Computed values

r²SCAN run on BiSc3B4O12 in No. 146 finished: unit cell volume (hexagonal axes, 60 atoms) = 659.4 Å³, volume per atom = 10.99 Å³
rVV10 run on Ga2NP in No. 187 finished: volume of the conventional unit cell (4 atoms) = 83.33 Å³, volume per atom = 20.83 Å³
PET-OMATPES (a learned potential that was trained on r2SCAN), at its own relaxed structure and not DFT's run on monoclinic tungsten dioxide finished: unit-cell volume = 133.9 Å³, number of formula units Z = 4
SevenNet-l3i5 (machine-learned potential) run on WSiC2 in P3m1 finished: unit cell volume = 93.21 Å³, number of formula units Z = 2
r2SCAN+U run on MnCrWO6 in C2 finished: unit-cell volume = 187.9 Å³, number of atoms in the cell = 18
PBE+D3 run on HgCs2O2 in No. 139 finished: volume of the unit cell (10 atoms) = 294.7 Å³
PET-OMat-S (machine-learned potential) run on SnPbO2Se in No. 123 finished: unit-cell volume = 94.63 Å³, number of atoms in the cell = 5
r²SCAN run on Zr2CoZn16 in R3m finished: volume of the unit cell (hexagonal axes, Z = 3) = 828.8 Å³
rev-vdW-DF2 run on CsSnF3 in R3c finished: conventional cell volume (hexagonal axes) = 675.6 Å³, number of atoms in the cell = 30
LDA run on LiH (lithium hydride) in No. 225 finished: cell volume V = 61.28 Å³, number of atoms in the cell = 8
r²SCAN run on Y3Pd5 in P-62m finished: volume of the unit cell = 161.2 Å³, number of formula units Z = 1
HSE06 run on CuLi5S3 in No. 15 finished: unit cell volume = 537.5 Å³, number of atoms in the cell = 36
HSE06 run on Ga2Cd2AgLiS6 in No. 7 finished: conventional cell volume = 539.8 Å³, number of atoms in the cell = 24
PBE run on ZrW3Si4 in Pmm2 finished: unit cell volume (Z = 1) = 126.8 Å³
r2SCANh run on MoBa3O6 in No. 14 finished: unit cell volume = 335.4 Å³, number of formula units Z = 2
PBE0 run on AgAuF4 (silver tetrafluoroaurate) in No. 140 finished: unit cell volume = 378.0 Å³, number of formula units Z = 4
rVV10 run on CdBr2 (cadmium(II) bromide) in No. 12 (remark: doubtful: it relaxed to a cell whose proportions differ from the given one's by over 8%) finished: cell volume V = 353.4 Å³, number of atoms in the cell = 12, volume per atom = 29.45 Å³
GFN1-xTB (tight binding) run on Ga4MgO7 in No. 15 finished: cell volume = 636.3 Å³, number of atoms in the cell = 48, volume per atom = 13.26 Å³
MACE-MPA-0 (machine-learned potential) run on BiSbO4 (bismuth antimonate) in No. 115 finished: unit cell volume = 77.74 Å³, number of atoms in the cell = 6
PBEsol run on ScLi2NaP2 in No. 164 finished: unit-cell volume = 98.26 Å³, number of formula units Z = 1
MACE-MPA-0 (machine-learned potential) run on zincblende beryllium sulphide finished: unit cell volume = 114.8 Å³, number of formula units Z = 4
r²SCAN run on PtSn4 in P4/nbm finished: unit cell volume (Z = 2) = 239.9 Å³
PBEsol run on NiGe (nickel germanide) in No. 59 finished: conventional cell volume = 51.09 Å³, number of formula units Z = 2
r2SCAN+rVV10 run on ZnHPO4·H2O in P1 finished: unit cell volume (10 atoms) = 107.0 Å³, volume per atom = 10.70 Å³
PBEsol run on Sr2VInAl2S8 in P-42m finished: volume of the conventional unit cell = 333.3 Å³, number of atoms in the cell = 14
r²SCAN run on InY2S in No. 166 finished: cell volume (hexagonal axes) = 300.6 Å³, number of formula units Z = 3, volume per atom = 25.05 Å³
PET-OMAD-S+D3(BJ) (machine-learned potential) run on Cu2ZnGeSe4 in Fmm2 finished: unit cell volume = 661.2 Å³, number of formula units Z = 4, volume per atom = 20.66 Å³
r²SCAN run on beta-Pd2As finished: volume of the unit cell = 140.7 Å³, number of formula units Z = 3
PBEsol run on InGa2N2Bi in No. 156 finished: unit-cell volume = 109.0 Å³, number of atoms in the cell = 6
r2SCAN+U run on Ti3Mn2GeO12 in No. 65 finished: unit-cell volume = 355.7 Å³, number of atoms in the cell = 36
r²SCAN run on ReIr3 in P63/mmc finished: unit-cell volume = 114.0 Å³, number of atoms in the cell = 8
HSE06 run on Ge7Si3 in No. 44 finished: cell volume V = 439.8 Å³, number of formula units Z = 2, volume per atom = 21.99 Å³